Calculated properties

Task: estimate the r2SCAN+rVV10 result for the cubic Al(100)/cubic ZrRh3(100) interface, fit 4.
Answer: work of separation per unit area 5.87 J m-2, minimum atom–atom distance between film and substrate 2.47 Å and ΔΦ (Al relative to ZrRh3) -0.467 eV

Q: What does r2SCAN give for trigonal Ca4Ta2O9 (P-3c1)?
A: The wavenumber of the most intense infrared band is 380 cm^-1, the intensity of the strongest IR band is 2698 km/mol, the sum of infrared (IR) band intensities is 12748 km/mol and the highest polar LO phonon frequency is 764 cm^-1.

Task: estimate the r2SCAN result for Ni2In3 (P-3m1).
Answer: vibrational Helmholtz energy A_vib at 50 K 25 meV atom⁻¹, vibrational Helmholtz energy A_vib at 100 K 20 meV atom⁻¹, vibrational Helmholtz energy A_vib at 200 K -2 meV atom⁻¹, vibrational Helmholtz energy A_vib at 298 K -36 meV atom⁻¹, vibrational Helmholtz energy A_vib at 600 K -183 meV atom⁻¹ and vibrational Helmholtz energy A_vib at 1000 K -438 meV atom⁻¹

Task: estimate the r2SCAN result for tetragonal Y5Rh3 (P4/ncc).
Answer: Y 4d projected DOS at the Fermi level (states/eV per Y atom) 0.74 and Rh 4d projected DOS at the Fermi level (states/eV per Rh atom) 0.22

Task: estimate the r2SCAN with HSE06 band edges result for N on S's site in CdGaAsS (R3m) (in the growth that favours it most).
Answer: formation energy at the VBM for charge state 0 2.44 eV and formation energy at the VBM for charge state -1 2.48 eV

Q: What does r2SCAN give for orthorhombic InAl2As3 (Imm2) ((001) in-plane biaxial strain of -3.6%, no out-of-plane cell relaxation)?
A: The theoretical minimum direct energy gap is 1.723 eV.

Q: What does r2SCAN+rVV10 with HSE06 band edges give for the point defect C_{Sb} in tetragonal Ba4TiSb4 (P42/nmc) (at the allowed chemical potentials that minimize its formation energy)?
A: The formation energy for E_F in the middle of the band gap is 5.54 eV.

Task: estimate the r2SCAN+rVV10 result for InRuF6 (C2/m).
Answer: effective density of states for holes at T = 300 K 3.7e+21 cm⁻³ and energy separation to the next valence band of the same spin 0.25 eV